Computed values

When C18H15Cl6NO5 (P1) is calculated with r²SCAN+rVV10, the mean Bader charge on carbon atoms is 0.34 e, the mean Bader charge on hydrogen atoms is 0.17 e, the mean Bader charge on oxygen atoms is -1.23 e, the mean Bader charge on nitrogen atoms is -1.26 e and the mean Bader charge on chlorine atoms is -0.23 e.

When MnCr2HfS6 (R3) is calculated with DFT (r2SCAN), the mean Bader charge on manganese atoms is 1.31 e, the mean Bader charge on chromium atoms is 1.42 e, the mean Bader charge on hafnium atoms is 2.25 e and the mean Bader charge on sulfur atoms is -1.07 e.

We ran r²SCAN+U on NbFeF6 (P-1) and found that its mean Bader charge on iron atoms is 1.65 e, its mean Bader charge on niobium atoms is 2.75 e and its mean Bader charge on fluorine atoms is -0.73 e.

We ran DFT (r2SCAN) on IrTl2F6 (I4/mmm) and found that its mean Bader charge on thallium atoms is 0.92 e, its mean Bader charge on iridium atoms is 2.10 e and its mean Bader charge on fluorine atoms is -0.66 e.

When CoNiSn6 (C2/m) is calculated with DFT (r2SCAN), the mean Bader charge on cobalt atoms is -0.39 e, the mean Bader charge on nickel atoms is -0.43 e and the mean Bader charge on tin atoms is 0.14 e.

We ran DFT (r2SCAN) on EuRa2TeO6 (Fm-3m) and found that its mean Bader charge on radium atoms is 1.62 e, its mean Bader charge on europium atoms is 1.67 e, its mean Bader charge on tellurium atoms is 3.24 e and its mean Bader charge on oxygen atoms is -1.36 e.

When TiTaSi2Sb2 (P4mm) is calculated with DFT (r2SCAN), the mean Bader charge on titanium atoms is 1.26 e, the mean Bader charge on tantalum atoms is 1.00 e, the mean Bader charge on silicon atoms is -0.52 e and the mean Bader charge on antimony atoms is -0.61 e.

We ran r²SCAN+rVV10 on C11H16Cl4 (P21) and found that its mean Bader charge on carbon atoms is 0.05 e, its mean Bader charge on hydrogen atoms is 0.03 e and its mean Bader charge on chlorine atoms is -0.24 e.

We ran DFT (r2SCAN) on PtRu2Y4 (R-3m) and found that its mean Bader charge on yttrium atoms is 1.49 e, its mean Bader charge on ruthenium atoms is -2.10 e and its mean Bader charge on platinum atoms is -1.77 e.

When CsCuScCl5 (C2/c) is calculated with r²SCAN+rVV10, the mean Bader charge on cesium atoms is 0.87 e, the mean Bader charge on copper atoms is 0.70 e, the mean Bader charge on scandium atoms is 2.00 e and the mean Bader charge on chlorine atoms is -0.71 e.

When Rb2CrTe3O12 (R-3m) is calculated with DFT (r2SCAN), the mean Bader charge on rubidium atoms is 0.91 e, the mean Bader charge on chromium atoms is 2.15 e, the mean Bader charge on tellurium atoms is 3.48 e and the mean Bader charge on oxygen atoms is -1.20 e.

We ran DFT (r2SCAN) on Sn3CuCa2 (Pmm2) and found that its mean Bader charge on calcium atoms is 1.42 e, its mean Bader charge on copper atoms is -0.53 e and its mean Bader charge on tin atoms is -0.77 e.

When Sc2Rb2Sb2S (I4/mmm) is calculated with r²SCAN+rVV10, the mean Bader charge on rubidium atoms is 0.73 e, the mean Bader charge on scandium atoms is 1.64 e, the mean Bader charge on antimony atoms is -1.64 e and the mean Bader charge on sulfur atoms is -1.47 e.

When Tl4SeI2 (Pbam) is calculated with r²SCAN+rVV10, the mean Bader charge on thallium atoms is 0.52 e, the mean Bader charge on selenium atoms is -0.91 e and the mean Bader charge on iodine atoms is -0.58 e.

We ran r²SCAN+rVV10 on CdNa6I8 (Fm-3m) and found that its mean Bader charge on sodium atoms is 0.87 e, its mean Bader charge on cadmium atoms is 0.92 e and its mean Bader charge on iodine atoms is -0.76 e.

When Ti2WGe6 (C222) is calculated with DFT (r2SCAN), the mean Bader charge on titanium atoms is 1.28 e, the mean Bader charge on tungsten atoms is 0.35 e and the mean Bader charge on germanium atoms is -0.49 e.

When AlPdYb (Pnma) is calculated with DFT (r2SCAN), the mean Bader charge on ytterbium atoms is 1.35 e, the mean Bader charge on palladium atoms is -2.34 e and the mean Bader charge on aluminum atoms is 0.99 e.

We ran r²SCAN+rVV10 on C19H11NO2RuS (P-1) and found that its mean Bader charge on nitrogen atoms is -1.29 e, its mean Bader charge on hydrogen atoms is 0.06 e, its mean Bader charge on ruthenium atoms is 1.01 e, its mean Bader charge on carbon atoms is 0.12 e, its mean Bader charge on oxygen atoms is -1.21 e and its mean Bader charge on sulfur atoms is -0.23 e.

We ran DFT (r2SCAN) on AgPt5Si (P4/mmm) and found that its mean Bader charge on platinum atoms is -0.42 e, its mean Bader charge on silver atoms is 0.34 e and its mean Bader charge on silicon atoms is 1.74 e.

We ran r²SCAN+rVV10 on PaCaK2Se4 (P2/m) and found that its mean Bader charge on potassium atoms is 0.80 e, its mean Bader charge on calcium atoms is 1.50 e, its mean Bader charge on protactinium atoms is 2.12 e and its mean Bader charge on selenium atoms is -1.30 e.

We ran DFT (r2SCAN) on Cu3SiS4 (Pmn21) and found that its mean Bader charge on copper atoms is 0.60 e, its mean Bader charge on silicon atoms is 2.61 e and its mean Bader charge on sulfur atoms is -1.10 e.

We ran r²SCAN+rVV10 on C4H12O6P2 (P-1) and found that its mean Bader charge on carbon atoms is -0.35 e, its mean Bader charge on hydrogen atoms is 0.25 e, its mean Bader charge on phosphorus atoms is 3.66 e and its mean Bader charge on oxygen atoms is -1.49 e.

When Sc2Zn3Sn (Fmmm) is calculated with DFT (r2SCAN), the mean Bader charge on scandium atoms is 1.44 e, the mean Bader charge on zinc atoms is -0.58 e and the mean Bader charge on tin atoms is -1.15 e.

We ran r²SCAN+rVV10 on NiPo2 (P-3m1) and found that its mean Bader charge on nickel atoms is -0.06 e and its mean Bader charge on polonium atoms is 0.03 e.

We ran DFT (r2SCAN) on SnZn2Ni8 (C2/m) and found that its mean Bader charge on nickel atoms is -0.13 e, its mean Bader charge on zinc atoms is 0.27 e and its mean Bader charge on tin atoms is 0.54 e.

We ran DFT (r2SCAN) on TiSc2Na2Se6 (C2/m) and found that its mean Bader charge on sodium atoms is 0.86 e, its mean Bader charge on scandium atoms is 1.80 e, its mean Bader charge on titanium atoms is 1.79 e and its mean Bader charge on selenium atoms is -1.19 e.

We ran DFT (r2SCAN) on BaMg2AuGe (I4mm) and found that its mean Bader charge on barium atoms is 1.25 e, its mean Bader charge on magnesium atoms is 1.46 e, its mean Bader charge on gold atoms is -2.06 e and its mean Bader charge on germanium atoms is -2.10 e.

We ran r²SCAN+U on V4O9 (C2/m) and found that its mean Bader charge on vanadium atoms is 2.24 e and its mean Bader charge on oxygen atoms is -1.00 e.

When Pd5LaP2 (Immm) is calculated with DFT (r2SCAN), the mean Bader charge on lanthanum atoms is 1.69 e, the mean Bader charge on palladium atoms is -0.23 e and the mean Bader charge on phosphorus atoms is -0.28 e.

When BiPb2F11 (Ibam) is calculated with DFT (r2SCAN), the mean Bader charge on lead atoms is 2.57 e, the mean Bader charge on bismuth atoms is 2.40 e and the mean Bader charge on fluorine atoms is -0.69 e.

When GaIr2Y4 (R-3m) is calculated with DFT (r2SCAN), the mean Bader charge on yttrium atoms is 1.57 e, the mean Bader charge on iridium atoms is -2.61 e and the mean Bader charge on gallium atoms is -1.05 e.

When Cs3Mg2Cl7 (I4/mmm) is calculated with r²SCAN+rVV10, the mean Bader charge on cesium atoms is 0.86 e, the mean Bader charge on magnesium atoms is 1.75 e and the mean Bader charge on chlorine atoms is -0.87 e.